Simulation summary

[DFT-r2SCAN] TaV₂Pt₈ (C2/m, monoclinic): highest spin moment in any atom-centred sphere = 1.20 Bohr magnetons
[DFT-r2SCAN] CrMn₂Pd₉ (P4/mmm, tetragonal): highest spin moment in any atom-centred sphere = 4.23 Bohr magnetons
[DFT-r2SCAN] Zr₂CrFe₃ (P6₃/mmc, hexagonal): highest spin moment in any atom-centred sphere = 2.37 Bohr magnetons, avg. spin splitting (VBM − 1 eV to VBM) = 0.021 eV, average spin splitting in the lowest 1 eV of unoccupied states = 0.020 eV, maximum current spin polarization = 0.0 %
[DFT-r2SCAN] NiRh₄IrGa₂ (P4/mmm, tetragonal): highest spin moment in any atom-centred sphere = 0.81 Bohr magnetons